Within r2SCAN, CaNi₂Zn₅ (Immm) is found to have an energy above hull of 104 meV/atom, a cohesive energy of 2.53 eV/atom, a states at Fermi level of 0.45 per eV per atom, an unenhanced Sommerfeld coefficient of 8.40 mJ/(mol K²) and a density of 6.28 g/cm³.
MoCrAl₂B₂ (Amm2) was studied in r2SCAN, where its energy above hull equals 31 meV/atom, its cohesive energy equals 5.16 eV/atom, its states at Fermi level equals 0.24 per eV per atom, its unenhanced Sommerfeld coefficient equals 3.36 mJ/(mol K²) and its density equals 5.68 g/cm³.
Nd₄Zn₃Ga (R-3m) was studied in r2SCAN, harmonic, at constant volume, where its harmonic heat capacity at 298 K by r2SCAN equals 196.0 J/(mol K).
Pr₆Fe₁₃Sb (I4/mcm) was studied in r2SCAN, where its energy above hull equals 27 meV/atom, its states at Fermi level equals 0.70 per eV per atom, its unenhanced Sommerfeld coefficient equals 33.0 mJ/(mol K²), its density equals 7.13 g/cm³ and its net moment without 4f moments equals 0.00 μB per formula unit.